DFT results

[r2SCAN+U] inverse spinel cobalt gallate in Imma, #74, at 300 K: median free path (heat carriers) = 180 nm, median speed (heat carriers) = 3.9 km/s, median lifetime (heat carriers) = 38 ps
[r²SCAN] Bi2W2O9 in Pbcn, neutral W vacancy: change of the net moment by a vacancy = 0.00 μB
[r²SCAN] CuGaPt6 in Fm-3m, #225: resistivity rise at 300 K = 0.35 % per K, resistivity at 77 K = 7.0 μΩ cm, resistivity of 8nm wire along best of three axes at 300 K = 45 μΩ cm, current weighted mean free path at 300 K = 2.8 nm, Drude lifetime at 300 K = 6.2 fs, electronic thermal conductivity by Wiedemann Franz at 300 K = 21 W/(m K)
[r2SCAN+U+rVV10] CdCl6MnSn in P-31c, #163: field gradient Vzz (Cd) = 0.99 ×10²¹ V/m², field gradient's asymmetry (Cd) = 0.00, field gradient Vzz (Mn) = 0.087 ×10²¹ V/m², field gradient's asymmetry (Mn) = 0.00, quadrupole coupling size (Mn) = 0.693 MHz, highest NQR line (Mn) = 0.208 MHz
[HSE] Al2MgSe4 in R-3m, #166, H interstitial defect: transition level above valence band (+1/-1) = 0.99 eV, transition level below conduction band (+1/-1) = 1.09 eV
[r²SCAN] AgIr2Sc4 in R-3m, #166: plasma frequency = 3.99 eV, rms Fermi velocity = 4.47 ×10⁵ m/s, resistivity times mean free path = 14.3 ×10⁻¹⁶ Ω m², lowest plasma frequency = 3.94 eV, highest plasma frequency = 4.02 eV, resistivity times mean free path along best axis = 14.1 ×10⁻¹⁶ Ω m²
[LDA] MoWY2 in P4mm, #99: formation energy = 0.18 eV/atom
[r2SCAN+rVV10] AuK5O2Se in P4/mmm, #123: energy above hull = 0.0 meV/atom, cohesive energy = 3.10 eV/atom, density = 3.36 g/cm³, formation energy with spin-orbit coupling = -1.226 eV/atom
[r²SCAN] TaNiAs in Pnma: states at Fermi level with spin-orbit coupling = 0.10 per eV per atom
[HSE] Li4O5W in P-1, #2, O self-interstitial: transition level above valence band (+3/+2) = 0.17 eV, transition level below conduction band (+3/+2) = 4.89 eV, transition level above valence band (+2/+1) = 0.69 eV, transition level below conduction band (+2/+1) = 4.37 eV, transition level above valence band (+1/0) = 1.74 eV, transition level below conduction band (+1/0) = 3.32 eV
[r²SCAN] CCoLa2Mg in P4/mmm, #123, at 2 GPa: volume = 21.4 Å³/atom
[r²SCAN] Au5LaSc4 in P4/mmm, #123: colour CIELAB (L*) = 72, colour CIELAB (a*) = 3, colour CIELAB (b*) = 10, colour CIELAB (C*) = 11
[r2SCAN+U+rVV10 shifted to the HSE06 gap] Br6CrLi2Tl in R3, #146: calculated onset above band gap = 0.15 eV, onset of direct absorption at 10 per μm = 2.45 eV, direct absorption at 589 nm = 0.00 per μm, efficiency of an ideal solar cell 0.5 μm thick by direct absorption = 11.1 %
[r²SCAN] Ca3Ga2N4 in C2/m, #12: hole mass (along b) = 0.43 m_e, hole mass (at 3° from a) = 1.7 m_e, hole mass (at 3° from the normal to the ab plane) = 23 m_e
[r2SCAN+rVV10] AlBi4In3 in I-42m, #121: magnetic moment = 0.00 μB/atom
[r2SCAN+rVV10] tetragonal Zr3GeO8(103)/cubic NiAl(110) (remark: this method missed its lab check): electronic permittivity of the film along the normal = 4.68